{"compound": "TaGe2", "space_group": "I4/mmm", "method": "RPA@r2SCAN", "formation energy per atom [eV per atom]": -0.19}
{"compound": "Zn3CdSe4", "space_group": "Pmm2", "method": "MS0", "formation energy per atom [eV per atom]": -0.66}
{"compound": "Ta5S8", "space_group": "C2/m", "method": "r2SCAN+rVV10", "formation energy per atom [eV per atom]": -1.22}
{"compound": "Sr2NCl", "space_group": "R-3m", "method": "r²SCAN", "formation energy per atom [eV per atom]": -1.68}